Calculated properties

Q: What does r2SCAN give for the (001) surface of CsCu5Se3 (Pmma) (ending in Cs over 2 Se, from the bulk band edges) (remark: The ionisation energy lies outside the usual range, so it may be wrong)?
A: The surface IP is 1.42 eV.

Task: estimate the r2SCAN result for the AgBaLiSiTe$_{4}$ (100) surface (I$\bar{4}$).
Answer: surface IP 5.29 eV

Q: What does HSE06 give for the (110) surface of spinel ZnCr2S4 (Fd-3m) (ending in half a plane of S over half a plane of Cr, half a plane of S and ZnCrS2, from the bulk band edges)?
A: The surface IP is 6.63 eV.

Q: What does HSE06 give for the Zn$_{3}$HgTe$_{4}$ (010) surface (Pmn2$_{1}$) (terminated by Zn$_{2}$Te$_{2}$ over Te, from the bulk band edges)?
A: The surface IP is 5.54 eV.

Q: What does HSE06 give for the Cu$_{2}$Rb$_{3}$Cl$_{7}$ (010) surface (Ccce) (terminated by Cl over Rb, from the bulk band edges)?
A: The surface IP is 6.03 eV.

Task: estimate the r2SCAN result for the (001) surface of Sr2Zn2As3 (C2/m) (ending in Sr over As, from the bulk band edges).
Answer: surface IP 3.08 eV

Task: estimate the r²SCAN+rVV10 result for the InAgTeS (110) surface (I2$_{1}$2$_{1}$2$_{1}$) (terminated by S over AgIn, from the bulk band edges).
Answer: surface IP 5.65 eV

Task: estimate the HSE06 result for the beta-BiAgSe$_{2}$ (10$\bar{1}$1) surface (terminated by half a plane of Bi over Se, from the bulk band edges).
Answer: surface IP 4.39 eV

Task: estimate the HSE06 result for the VCuO$_{4}$ (001) surface (Imma) (terminated by 2 O over V, from the bulk band edges).
Answer: surface IP 8.82 eV

Q: What does r2SCAN give for the Li$_{2}$B$_{10}$H$_{10}$ (0001) surface (P6$_{4}$22) (terminated by 2 H over Li, from the bulk band edges)?
A: The surface IP is 6.99 eV.

Q: What does HSE06 give for the (11-20) surface of BaCaAs2 (P-6m2) (14.2 Å film)?
A: The surface IP is 2.95 eV.

Q: What does r²SCAN+U give for a (10-11) slab of huntite-type SmFe3(BO3)4 (terminated by O over O and Fe, from the bulk band edges) (remark: 4f levels left out)?
A: The surface IP is 7.46 eV.

Q: What does TASK give for a (001) slab of NaP (about 10 Å thick, with potassium in place of the outermost sodium)?
A: The IP is 1.07 eV.

Task: estimate the HSE06 result for the VAlO$_{4}$ (01$\bar{1}$) surface (P$\bar{1}$) (terminated by O over 2 O, from the bulk band edges).
Answer: surface IP 8.52 eV

Q: What does r²SCAN+rVV10 give for the GaY$_{5}$S$_{9}$ (010) surface (P$\bar{1}$) (terminated by half a plane of S over S, from the bulk band edges)?
A: The surface IP is 7.02 eV.

Task: estimate the r²SCAN+rVV10 result for the Sb$_{2}$F$_{7}$ (010) surface (P2$_{1}$/m) (terminated by F over Sb, from the bulk band edges).
Answer: surface IP 8.10 eV